First-principles data

At the PBEsol level, trigonal ScTiIr in P31m, trigonal shows an average DOS within approximately ±0.4 eV of the Fermi level of 1.062 states/eV per atom.